Simulation summary

Q: What does r²SCAN give for O3-LiTiS$_{2}$?
A: The mean atomic spin moment of titanium including its induced spin density is 0.98 μ_B.

Q: What does r²SCAN give for hexagonal ScZr$_{3}$Ti$_{2}$ [P$\bar{6}$2m] (remark: The state that began with all its spins parallel has lost its moments, and lies 25 meV per spin above this order in r2SCAN, which is far less than parallel spins do in the model. So its spins don't follow the model, and none of these values can be relied on)?
A: The mean atomic spin moment of titanium including its induced spin density is 0.76 μ_B.

Q: What does r²SCAN give for tetragonal Na$_{2}$MnOsO$_{6}$ [I4/m]?
A: The mean atomic spin moment of manganese including its induced spin density is 3.27 μ_B.

Task: estimate the r2SCAN+U result for FrFeVF6 [Imma].
Answer: mean atomic spin moment of iron including its induced spin density 4 μ_B and mean atomic spin moment of vanadium including its induced spin density 2 μ_B

Task: estimate the r²SCAN result for rhombohedral AgZnF$_{6}$ [R$\bar{3}$].
Answer: mean atomic spin moment of silver including its induced spin density 1 μ_B

Q: What does r²SCAN give for Na2RuF6 [P42/mnm]?
A: The mean atomic spin moment of ruthenium including its induced spin density is 2 μ_B.

Task: estimate the r2SCAN+U result for orthorhombic Eu(NH$_{3}$)$_{2}$(BH$_{4}$)$_{2}$ [Pbcn].
Answer: mean atomic spin moment of europium including its induced spin density 7 μ_B

Task: estimate the r²SCAN result for hexagonal Ta$_{6}$FeAs$_{2}$ [P$\bar{6}$2m] (remark: The state that began with all its spins parallel has lost its moments, and lies 0.99 meV per spin above this order in r2SCAN, which is far less than parallel spins do in the model. So its spins don't follow the model, and none of these values can be relied on).
Answer: mean atomic spin moment of iron including its induced spin density 0.32 μ_B